C8H16N4S2 (C2/c)
functional: r2SCAN+rVV10
electron density-of-states effective mass: 9.6 m_0
conduction band effective density of states N<sub>c</sub> at 300 K: 7.4e+20 cm⁻³
energy difference between the first and second conduction bands: 0.00 eV
hole effective mass m<sub>p</sub>*: 4.0 m_0
hole DOS effective mass: 9.2 m_0
effective density of states at the valence band edge at 300 K: 7e+20 cm⁻³

LaNiCu<sub>2</sub> (R3m)
functional: DFT-r2SCAN
plasma energy: 3.68 eV
rms electron group velocity at E<sub>F</sub>: 4.29 ×10⁵ m/s
ρλ: 16.9 ×10⁻¹⁶ Ω m²
smallest intraband plasma frequency: 2.51 eV
max. plasma freq.: 4.14 eV
ρ<sub>0λ</sub> along the best axis: 14.1 ×10⁻¹⁶ Ω m²

NH<sub>4</sub>TlBr<sub>3</sub> (P1)
functional: r2SCAN+rVV10
formation energy per atom: -0.62 eV per atom

Bi<sub>2</sub>SeS<sub>2</sub> (Immm)
functional: r2SCAN+rVV10 shifted to the HSE06 gap
calculated absorption edge offset above E<sub>g</sub>: 0.13 eV
direct absorption onset at α = 10 μm⁻¹: 1.82 eV
direct-transition absorption coefficient α(589 nm): 17 per μm
theoretical maximum power conversion efficiency of a 0.5 μm thick solar cell from direct absorption: 29.4 %

BaPuO<sub>2</sub> (R-3m)
functional: r2SCAN+U
ρλ product along the least favorable axis: 39.1 ×10⁻¹⁶ Ω m²

C8H16LiNO (P-1)
functional: r2SCAN+rVV10
size of the O NMR quadrupolar coupling C<sub>Q</sub>: 11.4 MHz
highest zero-field quadrupole resonance frequency of the O nuclei: 3.08 MHz
EFG V<sub>zz</sub> (N): -11.2 ×10²¹ V/m²
η<sub>Q</sub>(N): 0.04
size of the N NMR quadrupolar coupling C<sub>Q</sub>: 5.52 MHz
highest zero-field quadrupole resonance frequency of the N nuclei: 4.20 MHz

GeNTe (C2/m)
functional: r2SCAN+rVV10
remark: has imaginary modes
most negative phonon frequency: -87 cm^-1
max. phonon frequency: 2375 cm^-1

TiNb2Co2NiSi3 (Pnma)
functional: DFT-r2SCAN
energy relative to competing phases: 5 meV/atom
N(E<sub>F</sub>): 0.28 per eV per atom

Ta<sub>3</sub>V<sub>8</sub>Au (P3m1)
functional: DFT-r2SCAN
occupation n_5d per Ta atom: 4.0
centroid of the occupied Ta 5d PDOS (E<sub>F</sub> = 0): -1.83 eV
occupation n_3d per V atom: 4.0
centroid of the occupied V 3d PDOS (E<sub>F</sub> = 0): -1.55 eV
occupation n_5d per Au atom: 9.4
centroid of the occupied Au 5d PDOS (E<sub>F</sub> = 0): -5.47 eV

KLi<sub>2</sub>F<sub>3</sub> (Immm)
functional: DFT-PBEsol
frequency of the lowest Γ-point optical mode (negative values denote imaginary frequencies): 125.9 cm^-1

LiFePO<sub>4</sub> (Pnma), at a temperature of 300 K
functional: r2SCAN+U
percentage ratio of third-order to harmonic forces under classical thermal sampling: 14
percent of lattice heat conduction due to interband phonon tunneling: 15

SnAsN (P21/c)
functional: r2SCAN+rVV10
lightness in the CIE L*a*b* color space: 79
colour parameter a*: -3
b*: -2
C*<sub>ab</sub>: 3

K<sub>3</sub>Co<sub>2</sub>TaN<sub>4</sub> (P-1)
functional: DFT-r2SCAN
weighted surface energy γ̄ (Wulff shape): 0.51 J/m²
surface area fraction of the dominant form on the equilibrium crystal shape: 31 %
ECS flatness: 1.11
elongation of the equilibrium crystal habit: 3.38
Wadell sphericity of the Wulff polyhedron: 0.77
energy of formation of a 5 nm nanocrystal: -0.345 eV per atom

CrNbO5 (P21/m)
functional: r2SCAN+U+rVV10
atomic volume: 13.1 Å3/atom

CuZr<sub>4</sub>Te<sub>8</sub> (F-43m)
functional: r2SCAN+rVV10
plasma energy: 2.15 eV
rms electron group velocity at E<sub>F</sub>: 3.91 ×10⁵ m/s
ρλ: 42.7 ×10⁻¹⁶ Ω m²

Hf<sub>6</sub>ON (P-31c)
functional: DFT-r2SCAN
free-carrier plasma energy without interband screening: 2.05 eV
smallest principal Drude plasma energy ħω_p: 1.82 eV
lowest plasmon excitation energy: 16.72 eV
solar absorptance at zero transmittance: 48 %
daylight transmission at 10 nm thickness: 25 %
hyperbolic window width: 0.00 eV

Tl2SnCl2F4 (C2/m)
functional: r2SCAN+rVV10
m*<sub>h</sub>,b: 0.74 m_0
hole eff. mass (29° from [10−1]): 6.0 m_0
hole eff. mass (13° from [101]): 12 m_0

C<sub>3</sub>H<sub>3</sub>KO<sub>3</sub> (P2<sub>1</sub>/c)
functional: r2SCAN+rVV10
m*<sub>h</sub>,b: 9.9 m_0
m<sub>h</sub> at 29° to the (100) plane normal: 14 m_0
hole eff. mass (19° from [10−1]): 36 m_0

HfMoN<sub>2</sub> (Pnma), (111) facet
functional: DFT-r2SCAN
work function Φ: 3.67 eV

HfGeO4 (I41/a), (001) surface, ending in 2 O over HfGe, from the bulk band edges
functional: DFT-r2SCAN
surface ionization potential: 8.06 eV

La<sub>4</sub>GeAsSe<sub>2</sub> (P2/m)
functional: r2SCAN+rVV10
atomic volume: 29.3 Å3/atom

Be2Al2Si2P5N (P1), -3.6% uniaxial strain along [100], other dimensions held
functional: DFT-r2SCAN
remark: without LO-TO splitting
highest Γ-point phonon frequency: 705 cm^-1

monoclinic Nb<sub>6</sub>C<sub>5</sub>
functional: DFT-HSE06
remark: without LO-TO splitting
highest Γ-point phonon frequency: 721 cm^-1

HoBi<sub>2</sub>O<sub>4</sub>Cl (P4/mmm), conduction electrons
functional: DFT-HSE06
absolute Seebeck coefficient S(T = 300 K) at doping level N = 1e+18 cm⁻³: -335 uV/K
absolute Seebeck coefficient S(T = 300 K) at doping level N = 1e+19 cm⁻³: -153 uV/K
absolute Seebeck coefficient S(T = 300 K) at doping level N = 1e+20 cm⁻³: -42 uV/K